r2SCAN+rVV10 gives Pd2CrO6 (space group P-1) an isochoric molar heat capacity at 50 K of 18.9 J/(mol K), an isochoric molar heat capacity at 100 K of 49.5 J/(mol K), an isochoric molar heat capacity at 200 K of 118.8 J/(mol K), an isochoric molar heat capacity at 298 K of 162.0 J/(mol K), an isochoric molar heat capacity at 600 K of 205.2 J/(mol K) and an isochoric molar heat capacity at 1000 K of 216.9 J/(mol K).